{"compound": "PdPt₄Sb₂ (palladium platinum antimonide)", "space_group": "#123", "method": "r2SCAN meta-GGA", "elastic constant (C11) [GPa]": 235, "elastic constant (C12) [GPa]": 173, "elastic constant (C13) [GPa]": 145, "elastic constant (C33) [GPa]": 230, "elastic constant (C44) [GPa]": 32.7, "elastic constant (C66) [GPa]": 108}
{"compound": "intermetallic La₁₅Y₄Sc", "space_group": "#123", "method": "r2SCAN meta-GGA", "elastic constant (C11) [GPa]": 43.1, "elastic constant (C12) [GPa]": 13.8, "elastic constant (C13) [GPa]": 18.8, "elastic constant (C33) [GPa]": 42.6, "elastic constant (C44) [GPa]": 26.2, "elastic constant (C66) [GPa]": 25.4}
{"compound": "Mg₂V₂O₇ (magnesium vanadium oxide)", "space_group": "#15", "method": "r2SCAN meta-GGA", "elastic constant (C11) [GPa]": 55.0, "elastic constant (C12) [GPa]": 38.7, "elastic constant (C13) [GPa]": 35.4, "elastic constant (C22) [GPa]": 144, "elastic constant (C23) [GPa]": 69.1, "elastic constant (C33) [GPa]": 140}
{"compound": "intermetallic La₂Pt₄InAl₃", "space_group": "#115", "method": "r2SCAN meta-GGA", "elastic constant (C11) [GPa]": 151, "elastic constant (C12) [GPa]": 89.5, "elastic constant (C13) [GPa]": 114, "elastic constant (C33) [GPa]": 154, "elastic constant (C44) [GPa]": 31.7, "elastic constant (C66) [GPa]": 2.3}
{"compound": "BiInSe₃ (bismuth indium selenide)", "space_group": "#36", "method": "r²SCAN+rVV10", "remark": "elastically unstable", "elastic constant (C44) [GPa]": -7.9, "elastic constant (C55) [GPa]": 23.8, "elastic constant (C66) [GPa]": 14.1}
{"compound": "Sr₅Pa₃O₁₂ (strontium protactinium oxide)", "space_group": "#189", "method": "r2SCAN meta-GGA", "elastic constant (C11) [GPa]": 143, "elastic constant (C12) [GPa]": 58.2, "elastic constant (C13) [GPa]": 63.4, "elastic constant (C33) [GPa]": 254, "elastic constant (C44) [GPa]": 55.1}
{"compound": "MgAuAl2", "space_group": "Cmcm", "method": "r2SCAN meta-GGA", "elastic constant (C11) [GPa]": 157, "elastic constant (C12) [GPa]": 48.7, "elastic constant (C13) [GPa]": 87.6, "elastic constant (C22) [GPa]": 175, "elastic constant (C23) [GPa]": 62.6, "elastic constant (C33) [GPa]": 132}
{"compound": "NdFe₂Ge₂ (neodymium iron germanide)", "space_group": "#139", "method": "r2SCAN meta-GGA", "elastic constant (C11) [GPa]": 169, "elastic constant (C12) [GPa]": 83.5, "elastic constant (C13) [GPa]": 69.4, "elastic constant (C33) [GPa]": 178, "elastic constant (C44) [GPa]": 50.3, "elastic constant (C66) [GPa]": 81.3}
{"compound": "SrMgGa4", "space_group": "P6/mmm", "method": "r2SCAN meta-GGA", "elastic constant (C11) [GPa]": 79.5, "elastic constant (C12) [GPa]": 28.9, "elastic constant (C13) [GPa]": 47.6, "elastic constant (C33) [GPa]": 50.1, "elastic constant (C44) [GPa]": 29.0}
{"compound": "Ba₄La₂Cu₆O₁₃ (barium lanthanum copper oxide)", "space_group": "#69", "method": "r2SCAN meta-GGA", "elastic constant (C11) [GPa]": 217, "elastic constant (C12) [GPa]": 98.6, "elastic constant (C13) [GPa]": 64.7, "elastic constant (C22) [GPa]": 205, "elastic constant (C23) [GPa]": 58.1, "elastic constant (C33) [GPa]": 143}
{"compound": "intermetallic Rh₄PdPt₃", "space_group": "#12", "method": "r2SCAN meta-GGA", "elastic constant (C46) [GPa]": 10.1}
{"compound": "intermetallic Sc₂Mn₃Co", "space_group": "#63", "method": "r2SCAN meta-GGA", "elastic constant (C11) [GPa]": 170, "elastic constant (C12) [GPa]": 50.1, "elastic constant (C13) [GPa]": 30.1, "elastic constant (C22) [GPa]": 136, "elastic constant (C23) [GPa]": 57.3, "elastic constant (C33) [GPa]": 189}
{"compound": "intermetallic Hf₂TiRh", "space_group": "#123", "method": "r2SCAN meta-GGA", "elastic constant (C11) [GPa]": 232, "elastic constant (C12) [GPa]": 103, "elastic constant (C13) [GPa]": 102, "elastic constant (C33) [GPa]": 209, "elastic constant (C44) [GPa]": 59.9, "elastic constant (C66) [GPa]": 73.3}
{"compound": "BaPtS₂O₈", "space_group": "#12", "method": "r2SCAN meta-GGA", "elastic constant (C11) [GPa]": 21.9, "elastic constant (C12) [GPa]": 19.3, "elastic constant (C13) [GPa]": 18.6, "elastic constant (C22) [GPa]": 156, "elastic constant (C23) [GPa]": 43.1, "elastic constant (C33) [GPa]": 49.4}
{"compound": "GaPO3S", "space_group": "P1", "method": "r2SCAN meta-GGA", "elastic constant (C11) [GPa]": 60.6, "elastic constant (C12) [GPa]": 11.5, "elastic constant (C13) [GPa]": 11.0, "elastic constant (C22) [GPa]": 66.5, "elastic constant (C23) [GPa]": 18.4, "elastic constant (C33) [GPa]": 71.9}
{"compound": "Zr2Te3", "space_group": "P21/m", "method": "r²SCAN+rVV10", "elastic constant (C11) [GPa]": 75.9, "elastic constant (C12) [GPa]": 23.1, "elastic constant (C13) [GPa]": 37.1, "elastic constant (C22) [GPa]": 85.0, "elastic constant (C23) [GPa]": 33.8, "elastic constant (C33) [GPa]": 91.0}
{"compound": "Bi₂NiInO₆ (bismuth nickel indium oxide)", "space_group": "#7", "method": "r²SCAN+U", "elastic constant (C11) [GPa]": 215, "elastic constant (C12) [GPa]": 94.8, "elastic constant (C13) [GPa]": 96.1, "elastic constant (C22) [GPa]": 218, "elastic constant (C23) [GPa]": 103, "elastic constant (C33) [GPa]": 199}
{"compound": "Co9FeO20", "space_group": "P-1", "method": "r²SCAN+U+rVV10", "elastic constant (C11) [GPa]": 317, "elastic constant (C12) [GPa]": 120, "elastic constant (C13) [GPa]": 22.5, "elastic constant (C22) [GPa]": 289, "elastic constant (C23) [GPa]": 21.1, "elastic constant (C33) [GPa]": 51.1}
{"compound": "intermetallic La₄Au₃Al", "space_group": "#25", "method": "r2SCAN meta-GGA", "elastic constant (C44) [GPa]": 24.2, "elastic constant (C55) [GPa]": 3.6, "elastic constant (C66) [GPa]": 31.6}
{"compound": "intermetallic YIn₂Bi", "space_group": "#123", "method": "r²SCAN+rVV10", "elastic constant (C11) [GPa]": 74.6, "elastic constant (C12) [GPa]": 49.1, "elastic constant (C13) [GPa]": 52.7, "elastic constant (C33) [GPa]": 73.3, "elastic constant (C44) [GPa]": 25.5, "elastic constant (C66) [GPa]": 19.4}
{"compound": "intermetallic NdCo₂Al₈", "space_group": "#55", "method": "r2SCAN meta-GGA", "elastic constant (C11) [GPa]": 208, "elastic constant (C12) [GPa]": 59.4, "elastic constant (C13) [GPa]": 66.0, "elastic constant (C22) [GPa]": 188, "elastic constant (C23) [GPa]": 74.9, "elastic constant (C33) [GPa]": 211}
{"compound": "Cs₇Fe₄S₈ (cesium iron sulfide)", "space_group": "#9", "method": "r²SCAN+rVV10", "elastic constant (C11) [GPa]": 34.0, "elastic constant (C12) [GPa]": 12.2, "elastic constant (C13) [GPa]": 18.4, "elastic constant (C22) [GPa]": 47.4, "elastic constant (C23) [GPa]": 11.0, "elastic constant (C33) [GPa]": 35.1}
{"compound": "Hf₂ON₂", "space_group": "#1", "method": "r2SCAN meta-GGA", "elastic constant (C11) [GPa]": 374, "elastic constant (C12) [GPa]": 152, "elastic constant (C13) [GPa]": 150, "elastic constant (C22) [GPa]": 373, "elastic constant (C23) [GPa]": 154, "elastic constant (C33) [GPa]": 374}
{"compound": "AlAg₂SbS₄", "space_group": "#1", "method": "r2SCAN meta-GGA", "elastic constant (C45) [GPa]": -2.9, "elastic constant (C46) [GPa]": 0.7, "elastic constant (C56) [GPa]": -0.8}